## Ni3Zn (Pm-3m)
DFT (PBEsol) results
total magnetic moment per formula unit: 1.26 μB

## Cu2Ru2O5 (C2/m)
r2SCAN meta-GGA results
magnetic moment per formula unit: 0.00 μB

## Er2Be2GeO7 (P-421m)
r2SCANh results
remark: 4f moments left out
net magnetic moment per formula unit: 0.00 μB

## K3Ga7Ge3 (P4/nmm)
r2SCAN+rVV10 results
net moment per formula unit: 0.00 μB